DFT results

Q: What does derived from perturbation theory for the dielectric response (r2SCAN) give for Ba2YInSe5 [Cmc2_1, No. 36]?
A: The maximum refractive index n over all polarization directions is 2.52 and the ⟨Z*⟩(In) is 2.76 e.